First-principles data

When WN (space group Cm) is calculated with r2SCAN, the plasma frequency ω$_p$ is 2.3 eV, the rms electron speed at E$_F$ is 0.47 ×10⁶ m/s, the ω$_{log}$ is 28 meV, the ħω̄_2 is 47 meV, the Eliashberg function moment 2∫ω α²F(ω) dω is 320 meV² and the phonon energy ħω where cumulative λ(ω) reaches λ/2 is 23 meV.
We ran r2SCAN on orthorhombic Ni4 Sc1 Si1 (space group Cmmm, No. 65) and found that its plasma frequency ω$_p$ is 4.6 eV, its rms electron speed at E$_F$ is 0.41 ×10⁶ m/s, its ω$_{log}$ is 21 meV, its ħω̄_2 is 24 meV, its Eliashberg function moment 2∫ω α²F(ω) dω is 180 meV² and its phonon energy ħω where cumulative λ(ω) reaches λ/2 is 19 meV.
When orthorhombic Ca2 Cu1 (space group Pnma, No. 62) is calculated with r2SCAN, the plasma frequency ω$_p$ is 3.5 eV, the rms electron speed at E$_F$ is 0.46 ×10⁶ m/s, the ω$_{log}$ is 11 meV, the ħω̄_2 is 14 meV, the Eliashberg function moment 2∫ω α²F(ω) dω is 35 meV² and the phonon energy ħω where cumulative λ(ω) reaches λ/2 is 13 meV.
When NdPdAs (space group P63/mmc) is calculated with r2SCAN, the plasma frequency ω$_p$ is 2.0 eV, the rms electron speed at E$_F$ is 0.33 ×10⁶ m/s, the ω$_{log}$ is 9.5 meV, the ħω̄_2 is 12 meV, the Eliashberg function moment 2∫ω α²F(ω) dω is 45 meV² and the phonon energy ħω where cumulative λ(ω) reaches λ/2 is 10 meV.
We ran PBEsol on tetragonal Ni5 Pd3 (space group P4/mmm, No. 123) and found that its spin-resolved plasma frequency (majority channel) is 4.7 eV, its density of states at the Fermi energy in the majority spin channel is 0.20 per eV per atom, its λ (majority spin) is 0.10, its λ$_{tr}$ (majority spin) is 0.091, its minority-spin plasma energy is 3.7 eV and its density of states at the Fermi energy in the minority spin channel is 1.49 per eV per atom.
We ran r2SCAN on LaPdIn4 (space group Cmcm) and found that its plasma frequency ω$_p$ is 4.1 eV, its rms electron speed at E$_F$ is 0.69 ×10⁶ m/s, its ω$_{log}$ is 9.2 meV, its ħω̄_2 is 11 meV, its Eliashberg function moment 2∫ω α²F(ω) dω is 43 meV² and its phonon energy ħω where cumulative λ(ω) reaches λ/2 is 9.1 meV.
We ran r2SCAN on L21 ScCu$_2$Al and found that its plasma frequency ω$_p$ is 5.2 eV, its rms electron speed at E$_F$ is 0.64 ×10⁶ m/s, its DOS at E$_F$ summed over both spin channels is 0.36 per eV per atom, its electron-phonon coupling strength is 0.30, its electron-phonon coupling parameter for transport is 0.32 and its phonon energy at 50% of the integrated transport EPC strength λ$_{tr}$ is 13 meV.
When tetragonal As4 Ba1 Cu8 (space group I4/m, No. 87) is calculated with PBEsol, the plasma frequency along the a axis is 2.6 eV and the c-axis plasma frequency is 4.5 eV.